Calculated properties

We ran the bands' velocities (r²SCAN, with PBEsol's spin-orbit correction) on Pt4Zn3Ga in Pmmm (spin-orbit: if heavy) and found that its ħω_p (r2SCAN, incl. any SOC correction) is 6.76 eV.